First-principles data

At the r2SCAN+rVV10 shifted to the HSE06 gap level, C₂₆H₁₈Br₄CuN₄O₂ [P1̄, No. 2] shows a refractive index at 589 nm (at 53° from b) of 1.68, a refractive index at 589 nm (at 39° from c) of 1.96 and a refractive index at 589 nm (at 26° from a) of 2.40.
According to r2SCAN+rVV10 shifted to the HSE06 gap, C₁₁H₁₅ClN₄O₂ [P1̄, No. 2] has a refractive index at 589 nm (at 50° from c) of 1.57, a refractive index at 589 nm (at 42° from c) of 1.86 and a refractive index at 589 nm (at 29° from b) of 2.28.
According to r2SCAN shifted to the HSE06 gap, K₃Yb(SO₄)₃ [Cc, No. 9] has a refractive index at 589 nm (at 5° from c) of 1.51, a refractive index at 589 nm (along b) of 1.53 and a refractive index at 589 nm (nearly perpendicular to the bc plane) of 1.54.
At the r2SCAN shifted to the HSE06 gap level, Na₃Pu₃TeS₈ [R3̄m, No. 166] shows a refractive index at 589 nm (across c) of 2.99 and a refractive index at 589 nm (along c) of 2.34.
At the r2SCAN+rVV10 shifted to the HSE06 gap level, CsNa₂SbS₄ [I4̄2m, No. 121] shows a refractive index at 589 nm (across c) of 2.07 and a refractive index at 589 nm (along c) of 2.04.
According to r2SCAN+rVV10 shifted to the HSE06 gap, BaSe₂F₁₀ [C2/c, No. 15] has a refractive index at 589 nm (at 4° from a) of 1.59, a refractive index at 589 nm (along b) of 1.66 and a refractive index at 589 nm (nearly perpendicular to the ab plane) of 1.70.
According to r2SCAN+rVV10 shifted to the HSE06 gap, NaTlSe [Pnma, No. 62] has a refractive index at 589 nm (along a) of 3.38, a refractive index at 589 nm (along b) of 3.50 and a refractive index at 589 nm (along c) of 3.68.
At the r2SCAN shifted to the HSE06 gap level, K2LaNb5O15 [P4/mbm] shows a refractive index at 589 nm (across c) of 2.29 and a refractive index at 589 nm (along c) of 2.32.
According to r2SCAN+rVV10 shifted to the HSE06 gap, CaBi₂O(BO₃)₂ [Pnma, No. 62] has a refractive index at 589 nm (along a) of 2.18, a refractive index at 589 nm (along b) of 2.06 and a refractive index at 589 nm (along c) of 2.12.
According to r2SCAN+rVV10 shifted to the HSE06 gap, In(SeH)Se [Cc] has a refractive index at 589 nm (along c) of 2.52, a refractive index at 589 nm (along b) of 2.55 and a refractive index at 589 nm (perpendicular to the bc plane) of 2.67.
According to r2SCAN shifted to the HSE06 gap, LiSr₂AtO₆ [C2/m, No. 12] has a refractive index at 589 nm (at 50° from c) of 2.02, a refractive index at 589 nm (along b) of 2.03 and a refractive index at 589 nm (at 14° from a) of 2.05.
At the r2SCAN shifted to the HSE06 gap level, TlCrP₂S₇ [C2, No. 5] shows a refractive index at 589 nm (perpendicular to the ab plane) of 2.44, a refractive index at 589 nm (along b) of 2.57 and a refractive index at 589 nm (along a) of 2.66.
At the r2SCAN shifted to the HSE06 gap level, CaMgTi₂O₆ [C2/c, No. 15] shows a refractive index at 589 nm (at 21° from c) of 1.88, a refractive index at 589 nm (at 46° from a) of 1.91 and a refractive index at 589 nm (along b) of 1.92.
At the r2SCAN+U shifted to the HSE06 gap level, Mg₄Mo₂O₉ [C2/c, No. 15] shows a refractive index at 589 nm (along b) of 2.14, a refractive index at 589 nm (at 28° from a) of 2.25 and a refractive index at 589 nm (at 29° from c) of 2.46.
At the r2SCAN+U shifted to the HSE06 gap level, manganese(III) metaphosphate [P2₁2₁2₁, No. 19] shows a refractive index at 589 nm (along a) of 1.73, a refractive index at 589 nm (along b) of 1.74 and a refractive index at 589 nm (along c) of 1.64.
At the r2SCAN shifted to the HSE06 gap level, indium vanadate [Cmcm, No. 63] shows a refractive index at 589 nm (along a) of 2.01, a refractive index at 589 nm (along b) of 2.04 and a refractive index at 589 nm (along c) of 2.10.
According to r2SCAN+U shifted to the HSE06 gap, La₄Ti₅Si₄O₂₂ [C2/m, No. 12] has a refractive index at 589 nm (at 38° from a) of 1.66, a refractive index at 589 nm (at 38° from b) of 1.86 and a refractive index at 589 nm (perpendicular to the ab plane) of 2.06.
At the r2SCAN shifted to the HSE06 gap level, BaNb₁₀SiO₁₉ [P6₃, No. 173] shows a refractive index at 589 nm (across c) of 3.42 and a refractive index at 589 nm (along c) of 3.08.
At the r2SCAN shifted to the HSE06 gap level, Cs₂EuP₄O₁₂ [I4̄, No. 82] shows a refractive index at 589 nm (across c) of 1.56 and a refractive index at 589 nm (along c) of 1.58.
At the r2SCAN shifted to the HSE06 gap + SOC level, K₂PbZnCl₆ [R3̄, No. 148] shows a refractive index at 589 nm (across c) of 1.93 and a refractive index at 589 nm (along c) of 1.88.
According to r2SCAN+rVV10 shifted to the HSE06 gap, Cs5AuBr4 [I4/mmm] has a refractive index at 589 nm (across c) of 1.81 and a refractive index at 589 nm (along c) of 1.78.
At the r2SCAN+rVV10 shifted to the HSE06 gap level, (NH₄)₂SrFe(CN)₆·2H₂O [C2/c, No. 15] shows a refractive index at 589 nm (at 44° from a) of 1.69, a refractive index at 589 nm (at 28° from c) of 1.71 and a refractive index at 589 nm (along b) of 1.73.
At the r2SCAN+rVV10 shifted to the HSE06 gap level, C₂₅H₂₄AgN₈O₃P [P1, No. 1] shows a refractive index at 589 nm (nearly perpendicular to the bc plane) of 1.76, a refractive index at 589 nm (at 37° from c) of 1.78 and a refractive index at 589 nm (at 22° from b) of 1.85.
At the r2SCAN shifted to the HSE06 gap + SOC level, orthorhombic strontium uranate shows a refractive index at 589 nm (along a) of 2.07, a refractive index at 589 nm (along b) of 2.03 and a refractive index at 589 nm (along c) of 2.05.